Simulation summary

Compound	Space group	Method	Result
Bi3WO7	C2, no. 5	r2SCAN+U	E_hull 80 meV per atom; crystal density 9.38 g/cc
C19H12O2S	P-1, no. 2	r2SCAN+rVV10	E_hull 194 meV per atom; cohesive energy of the solid 5.46 eV atom⁻¹; crystal density 1.55 g/cc
C8H7N3	P21/c, no. 14	r2SCAN+rVV10	E_hull 169 meV per atom; cohesive energy of the solid 5.16 eV atom⁻¹; crystal density 1.47 g/cc
C24H16Au2N8Pt	P-1, no. 2	r2SCAN+rVV10	E_hull 256 meV per atom; cohesive energy of the solid 5.29 eV atom⁻¹; crystal density 3.06 g/cc; ΔEf with SOC 0.097 eV atom⁻¹
SrThV2O8	I-4m2, no. 119	r²SCAN	E_hull 0.0 meV per atom; cohesive energy of the solid 6.54 eV atom⁻¹; crystal density 5.12 g/cc; ΔEf with SOC -3.227 eV atom⁻¹
NaLiInBr3	P21/m, no. 11	r2SCAN+rVV10	E_hull 51 meV per atom; cohesive energy of the solid 3.02 eV atom⁻¹; crystal density 3.66 g/cc
RaNiF4	Cmc21	r2SCAN+U	E_hull 4 meV per atom; crystal density 6.68 g/cc; ΔEf with SOC -3.226 eV atom⁻¹
C30H24CuN6O10S2	P-1	r2SCAN+rVV10	E_hull 315 meV per atom; cohesive energy of the solid 5.05 eV atom⁻¹; crystal density 1.68 g/cc
TlWOCl4	C2/m, no. 12	r2SCAN+U+rVV10	E_hull 0.0 meV per atom; crystal density 5.56 g/cc
Zn2SnGeP4	I-4	r²SCAN	E_hull 7 meV per atom; cohesive energy of the solid 3.23 eV atom⁻¹; crystal density 4.36 g/cc; ΔEf with SOC -0.274 eV atom⁻¹
LaAu5S4	P-1, no. 2	r²SCAN	E_hull 89 meV per atom; cohesive energy of the solid 3.91 eV atom⁻¹; crystal density 8.85 g/cc; ΔEf with SOC -0.610 eV atom⁻¹
CsRb2Mn3Cl9	R-3m	r2SCAN+U+rVV10	E_hull 4 meV per atom; crystal density 3.30 g/cc